## tetragonal Hf2PdCu3 (P4mm)
r²SCAN results
elastic constant C11: 189 GPa
elastic constant C12: 147 GPa
elastic constant C13: 115 GPa
elastic constant C33: 274 GPa
elastic constant C44: 61.9 GPa
elastic constant C66: 117 GPa

## triclinic BaFeSn2F8 (P-1)
r2SCAN+U results
elastic constant C11: 56.2 GPa
elastic constant C12: 43.2 GPa
elastic constant C13: 33.9 GPa
elastic constant C22: 55.5 GPa
elastic constant C23: 32.8 GPa
elastic constant C33: 93.4 GPa

## cubic Mg4B6O12S (I-43m)
r²SCAN results
elastic constant C11: 267 GPa
elastic constant C12: 131 GPa
elastic constant C44: 86.9 GPa

## rhombohedral CaMg2Cu2Si2 (R-3m)
r²SCAN results
elastic constant C11: 180 GPa
elastic constant C12: 38.2 GPa
elastic constant C13: 29.6 GPa
elastic constant C33: 106 GPa
elastic constant C44: 41.9 GPa
elastic constant C14: 7.5 GPa